First-principles data

compound & space group & system & theory & remark & result \\
\hline
non-crystalline Ta$_2$O$_5$-ZrO$_2$ (molar ratio 63.9:36.1) & - & - & r2SCAN+rVV10 & a learned potential made the glass & density ρ 7.234 g/cm³; modulus of elasticity in tension 96.064 GPa; average cation coordination number 5.870; average distance between bonded atoms 2.007 Å; energy of formation from the elements -3.141 eV atom⁻¹ \\
CuMg14AlO16 & Pmmm & at 300 K & r2SCAN & - & lattice thermal conductivity 11 W/m·K; k$_L$ (no isotope scattering) 11 W/m·K; polycrystalline lattice thermal conductivity (100 nm grain size) 6.7 W/m·K; lattice thermal diffusivity 3.3 mm²/s; C$_V$ 3.32 MJ/(m³ K); heat-capacity-weighted anharmonic linewidth-to-frequency ratio in percent 2.8 \\
Ba5InSe6 & C2/m & - & HSE06 & - & theoretical energy band gap 0.59 eV \\
As2 Ge3 P1 & C2/m & - & r2SCAN+rVV10 & - & electron m* at 15° relative to the a–b plane normal 0.29 m_0; conduction-band effective mass along b 0.37 m_0; electron mass 15° off the a-axis 0.70 m_0 \\